Computed values

We ran optB88-vdW on PbCdLi2Br6 in R3 and found that its lowest q = 0 optical phonon frequency ν_opt (minus sign if imaginary) is 44.95 cm-1.
When CoZr2Si2 in C2/m (uniaxial [100] strain of -1%) is calculated with PET-OMat-S (machine-learned potential), the lowest q = 0 optical phonon frequency ν_opt (minus sign if imaginary) is 127.8 cm-1.
We ran DFT (r2SCAN) on Sn3La6O2 in I4/mmm and found that its lowest q = 0 optical phonon frequency ν_opt (minus sign if imaginary) is 41.87 cm-1.
We ran optB88-vdW on CuIrBa2 in R3m (external pressure of 2 GPa) and found that its lowest q = 0 optical phonon frequency ν_opt (minus sign if imaginary) is 64.42 cm-1.
When PbGe2F6 in C2/m is calculated with PET-MAD-S 1.6 (machine-learned potential), the lowest q = 0 optical phonon frequency ν_opt (minus sign if imaginary) is 30.30 cm-1.
We ran HSE06+D3 on NO2 in Im-3 and found that its lowest q = 0 optical phonon frequency ν_opt (minus sign if imaginary) is 50.63 cm-1.
We ran PET-OMat-S (machine-learned potential) on Ta2ZrSi6 in C222 and found that its lowest q = 0 optical phonon frequency ν_opt (minus sign if imaginary) is 104.3 cm-1.
We ran DFT-LDA on AlGa2AsTe3 in Cm and found that its lowest q = 0 optical phonon frequency ν_opt (minus sign if imaginary) is 33.95 cm-1.